First-principles data

Q: What does r²SCAN give for a neutral Ti vacancy (V_Ti) in RhTiSi (No. 62) (μ_Ti at the Ti-rich limit)?
A: The unrelaxed formation energy is 3.63 eV and the change of net moment is 0.0 μB.

Q: What does r²SCAN give for InAg2La3 (No. 164)?
A: The plasma frequency is 2.54 eV, the rms Fermi velocity is 3.10 ×10⁵ m/s, the resistivity times mean free path is 27.3 ×10⁻¹⁶ Ω m², the lowest plasma frequency is 2.38 eV, the highest plasma frequency is 2.61 eV and the resistivity times mean free path along best axis is 26.2 ×10⁻¹⁶ Ω m².

Task: estimate the PBE0 result for a H–Ti defect pair (H_i–Ti_Hf) in ferroelectric orthorhombic HfO2.
Answer: transition level above valence band (+2/+1) 0.86 eV, transition level above valence band (+1/0) 3.77 eV, transition level above valence band (0/-2) 4.72 eV and transition level above valence band (-2/-3) 5.63 eV

Q: What does r²SCAN give for MoKO3F (No. 11)?
A: The electron effective mass is 3.40 electron masses.

Task: estimate the PBEsol result for the neutral Br self-interstitial (Br_i) in NaCs2AsBr6 (No. 225) (30-site supercell, all Δμ = 0 relative to the elemental phases).
Answer: formation energy 0.98 eV

Q: What does r²SCAN give for Pt2Y2La (No. 127)?
A: The interband ε2 (3 eV) is 11 and the interband ε2 (5 eV) is 8.0.

Q: What does HSE06 on a learned potential's paths give for V_La migration in IrLa3O7 (No. 63) (ion charge: 3, path: the easiest)?
A: The migration barrier is 1.25 eV.

Task: estimate the r²SCAN with HSE06 band edges result for H in an interstitial position (H_i) in AlCu2BS4 (No. 82).
Answer: transition level above valence band (+1/-1) 1.19 eV and transition level below conduction band (+1/-1) 1.81 eV

Task: estimate the r²SCAN+U shifted to the HSE06 gap result for MnMgLi2Br6 (No. 146).
Answer: onset of direct absorption at 1 per μm 4.93 eV, calculated onset above band gap 0.11 eV, onset of direct absorption at 10 per μm 5.34 eV, direct absorption at 589 nm 0.00 per μm and efficiency of an ideal solar cell 0.5 μm thick by direct absorption 0.0 %

Task: estimate the PET-OMAD-S+D3(BJ) (machine-learned potential) result for Al2Ga3InN6 (No. 21).
Answer: shear modulus (Hill average) 88.70 GPa, Young's modulus (Hill average) 229.2 GPa, Poisson's ratio (Hill average) 0.292, Vickers hardness (empirical estimate) 13.39 GPa, longitudinal speed of sound in a polycrystal 7.365 km/s and transverse speed of sound in a polycrystal 3.992 km/s

Q: What does r²SCAN give for AlNi6Mg5 (No. 71)?
A: The magnetisation is 0.12 T and the spin polarisation at Fermi level is 8 %.

Task: estimate the r²SCAN result for a neutral Te vacancy (V_Te) (next to 6 Y) in Y2CaTe3 (No. 164) (24-site supercell).
Answer: density of states within about 0.4 eV of the Fermi level 0.493 states/eV per atom

Task: estimate the HSE06 result for Na5CuO4H2 (No. 62).
Answer: calculated band gap 3.33 eV

Task: estimate the RPBE result for the Au3LaSr2(010) surface (No. 65).
Answer: adsorption energy of whole NH3 in RPBE -0.46 eV

Task: estimate the r²SCAN result for GaBaLiN2 (No. 12).
Answer: mean Bader basin volume (Li) 2.8 Å³, mean Bader basin volume (Ba) 24.6 Å³, mean Bader basin volume (Ga) 10.7 Å³ and mean Bader basin volume (N) 16.7 Å³

Task: estimate the r²SCAN result for AuY6P2Se3 (No. 12).
Answer: mean Bader charge (Y) 1.79 e, mean Bader charge (Au) -2.08 e, mean Bader charge (P) -2.03 e and mean Bader charge (Se) -1.52 e

Task: estimate the r²SCAN result for Ir-193 Mossbauer data on ZnIr2Hf (No. 225).
Answer: isomer shift against Ir metal (Ir) -0.15 mm/s and quadrupole splitting (Ir) 0.00 mm/s

Task: estimate the r²SCAN result for LaPt2Ag2 (I4/mmm).
Answer: states at the Fermi level per eV per atom of its element (La 5d) 0.42, states at the Fermi level per eV per atom of its element (La 4f) 0.040, states at the Fermi level per eV per atom of its element (Pt 5d) 0.34 and states at the Fermi level per eV per atom of its element (Ag 4d) 0.072

Q: What does HSE06 give for AgNiTi2 (No. 225)?
A: The density of states within about 0.2 eV of the Fermi level is 1.143 states/eV per atom and the mean Fermi velocity is 3.005 10⁵ m/s.

Task: estimate the HSE06 with spin–orbit coupling result for hole-type charge carriers in BPS4 (No. 23).
Answer: Seebeck coefficient at 300 K (doping 1e+18 per cm³) 635 μV/K, Seebeck coefficient at 300 K (doping 1e+19 per cm³) 437 μV/K, Seebeck coefficient at 300 K (doping 1e+20 per cm³) 245 μV/K and Seebeck coefficient at 300 K (doping 1e+21 per cm³) 82 μV/K

Task: estimate the PBE0 result for Cu2AgFrTe2 (No. 12).
Answer: calculated band gap 3.04 eV

Task: estimate the r²SCAN result for the a-Dy2Sr2O5/gallium nitride interface (remark: a learned potential made the glass).
Answer: insulator density 5.963 g/cm³ and insulator's optical permittivity 3.427

Task: estimate the r²SCAN+rVV10 result for C15H12S4 (No. 18).
Answer: volume 11.0 Å³ per atom

Task: estimate the PBEsol result for Cr2MoCo (Fm-3m) (remark: doubtful: a reported test of magnetic order or of stability may not show what is said of it).
Answer: magnetic moment 0.74 μB per atom